## P-3m1 Ca(OH)2(0001) on Im-3m Fe(111)
r2SCAN+rVV10 results
remark: an idealized interface; this method failed its lab check
inverse interface capacitance 1/C$_{i}$ (ions frozen): -1.9 m²/F
additional equivalent oxide thickness (EOT) with clamped ions: -0.7 angstrom

## melt-quenched amorphous Ta$_{21.2}$Hf$_{5.1}$Zr$_{3.6}$O$_{70.2}$
r2SCAN with HSE06's shift results
remark: a learned potential made the glass
computed E$_{g}$ (Tauc): 4.765 eV
refractive index n at λ = 633 nm: 2.116

## SrAg$_{3}$Ge$_{2}$ [C2/m, #12]
r2SCAN results
color coordinate L*: 73
color coordinate a*: 3
CIE b*: 4
chroma C*: 5

## CsYbS$_{2}$ [R$\bar{3}$m, #166], at T = 300 K
r2SCAN+rVV10 results
upper cut-off frequency enclosing 50% of the integrated spectral thermal conductivity κ(ω) for 100 nm grains: 64 cm-1
upper cut-off frequency enclosing 90% of the integrated spectral thermal conductivity κ(ω) for 100 nm grains: 106 cm-1

## brannerite-type MgV2O6 [C2/m]
vdW-DF-cx results
computed energy gap: 2.55 eV

## TaNbO$_{5}$ [Cm, #8]
AM05 results
bulk elastic modulus: 75 GPa

## VPd [P4/mmm, #123]
r2SCAN results
bulk elastic modulus: 146 GPa

## Zr6TaZn5 [Immm]
r2SCAN results
volume-normalised absorption cross-section of a small spherical particle in water over 400–700 nm: 12 μm²/μm³
volume-normalised absorption cross-section of a small spherical particle in water over 700–1350 nm: 4.6 μm²/μm³

## ZrPd$_{6}$Ga [P4/mmm, #123], indium dopant on a palladium site (next to 2 Ga, 8 Pd and 2 Zr), 1-in-24 replacement
PET-MAD-S 1.6 (machine-learned potential) results
ΔE$_{sub}$: 0.26 eV

## NiAs-type ScTe [P63/mmc]
HSE06 results
remark: doubtful
Fermi-surface average of v$_{F}$: 4.691 10⁵ m/s

## Ba$_{2}$ZnAu [P3m1, #156]
HSE06 results
remark: doubtful
Fermi-surface average of v$_{F}$: 2.875 10⁵ m/s

## Ba$_{2}$Pd$_{3}$ [Cmce, #64], (010) surface
r2SCAN results
E$_{vac}$ − E$_{F}$: 2.28 eV

## CaIn$_{2}$SnBr$_{6}$ [R3, #146]
r2SCAN+rVV10 results
energy spacing of the two uppermost valence bands: 0.14 eV

## LiTiPtIn [F$\bar{4}$3m, #216]
r2SCAN results
remark: doubtful: two programs disagree under PBEsol
electron effective mass: 3.12 m_0

## HfTaSe$_{3}$Te [P3m1, #156], antimony dopant on a tellurium site, 1-in-4 replacement
MACE-MPA-0 (machine-learned potential) results
remark: doubtful: it includes the strain energy of another functional's geometry
ΔE$_{sub}$: 1.04 eV

## C$_{12}$H$_{10}$CoN$_{4}$O$_{6}$V$_{2}$ [P$\bar{1}$, #2]
r2SCAN+rVV10 results
CB effective mass m$_{e}$* at 18° from the a* direction: 22 m_0
conduction-band effective mass at 16° to the b direction: 25 m_0